Q: What does r2SCAN+rVV10 give for Ba4AuSb2 (R-3m)?
A: The lightness in the CIE L*a*b* color space is 68, the colour parameter a* is -1, the CIE 1976 b* coordinate is -11 and the chroma C* is 11.

Task: estimate the r2SCAN meta-GGA result for Ru₂AlSn intermetallic (P4/mmm).
Answer: calculated E_g 0.0 eV

Task: estimate the r2SCAN meta-GGA result for the lithium platinum oxide Li₂PtO₃ (C2/m).
Answer: mean clamped-ion dielectric constant 5.042 and orientationally averaged refractive index in the long-wavelength limit 2.245

Q: What does r2SCAN+rVV10 give for C18H32Cl2N12O4Zn (P-1)?
A: The electron occupation of the 2p subshell per nitrogen atom is 3.6, the mean energy of the filled nitrogen 2p states measured from the valence band edge is -4.96 eV, the electron occupation of the 1s subshell per hydrogen atom is 0.6, the mean energy of the filled hydrogen 1s states measured from the valence band edge is -6.78 eV, the electron occupation of the 3p subshell per chlorine atom is 5.7 and the mean energy of the filled chlorine 3p states measured from the valence band edge is -1.02 eV.

Q: What does r2SCAN with spin–orbit coupling give for negative charge carriers (e⁻) in Ba₅SeS₄ (Immm)?
A: The thermopower at room temperature for a doping level of 1e+18 cm⁻³ is -501 μV K⁻¹, the thermopower at room temperature for a doping level of 1e+19 cm⁻³ is -305 μV K⁻¹, the thermopower at room temperature for a doping level of 1e+20 cm⁻³ is -128 μV K⁻¹ and the thermopower at room temperature for a doping level of 1e+21 cm⁻³ is -34 μV K⁻¹.

Q: What does r2SCAN with HSE06 band edges give for a N-for-O substitution in GeTa₂O₆ (Cc) (4a position (0.42, 0.42, 0.08), optimal growth conditions for forming this defect)?
A: The formation energy (E_F = E_g/2) is 1.75 eV.

Task: estimate the r2SCAN+U result for CdMoO2(PO4) (P21/c).
Answer: energy above the hull (EAH) 0.0 meV/atom and crystallographic density D_x 4.81 g/cm³

Task: estimate the r2SCAN meta-GGA result for the magnesium rhodium antimonide Mg₅Rh₆Sb (Immm).
Answer: electron occupation of the 4d subshell per rhodium atom 8.8, rhodium 4d band centre (filled states only, Fermi level at zero) -2.08 eV, electron occupation of the 5s subshell per antimony atom 1.5, antimony 5s band centre (filled states only, Fermi level at zero) -10.69 eV, electron occupation of the 5p subshell per antimony atom 3.4 and antimony 5p band centre (filled states only, Fermi level at zero) -4.74 eV